Simulation summary

At the r2SCAN level, the (110) surface plane of Sc$_2$CuAl intermetallic (space group P4/mmm, No. 123) (Sc$_2$CuAl-terminated, with Sc$_2$CuAl beneath) shows an outward displacement of the outermost Sc atoms relative to the slab centre of 0.06 angstrom, an outward displacement of the outermost Cu atoms relative to the slab centre of -0.25 angstrom and an outward displacement of the outermost Al atoms relative to the slab centre of -0.05 angstrom. At the r2SCAN level, the D022 Ni$_3$Ta(112) surface (Ni3Ta-terminated, with Ni3Ta beneath) shows an outward displacement of the outermost Ni atoms relative to the slab centre of -0.03 angstrom and an outward displacement of the outermost Ta atoms relative to the slab centre of -0.08 angstrom. According to r2SCAN, the H$_3$KO$_8$S$_2$(001) surface (space group P2$_1$/c, No. 14) (H-terminated, with O (out of KO$_2$), a half layer of S$_2$O$_2$, 2 O, H, O, H, O, O, S, KO (out of KO$_2$) and H beneath) has an outward displacement of the outermost H atoms relative to the slab centre of 0.11 angstrom. At the r²SCAN+rVV10 level, the (103) surface plane of neodymium scandium antimonide (NdScSb) (space group I4/mmm, No. 139) (terminated by a half layer of Sc, with Sb beneath) shows an outward displacement of the outermost Sc atoms relative to the slab centre of -0.10 angstrom. According to r2SCAN, the (131) surface plane of hafnium niobium carbide (Hf$_5$NbC$_6$) (space group C2/m, No. 12) (Hf$_5$NbC$_6$-terminated, with Hf$_5$NbC$_6$ beneath) has an outward displacement of the outermost C atoms relative to the slab centre of -0.01 angstrom, an outward displacement of the outermost Hf atoms relative to the slab centre of -0.08 angstrom and an outward displacement of the outermost Nb atoms relative to the slab centre of -0.19 angstrom. At the r2SCAN level, the (101) surface plane of dysprosium sulfide (Dy$_5$S$_7$) (space group C2/m, No. 12) (S-terminated, with S, S and Dy beneath) shows an outward displacement of the outermost S atoms relative to the slab centre of -0.26 angstrom. According to r2SCAN, the (101) surface of SrMnSbF (space group P4/nmm) (ending in Sb over MnF) has an outward displacement of the outermost Sb atoms relative to the slab centre of 0.12 angstrom. At the r2SCAN level, the (001) surface of NbCrP (space group Pnma) (ending in Cr over P) shows an outward displacement of the outermost Cr atoms relative to the slab centre of 0.10 angstrom.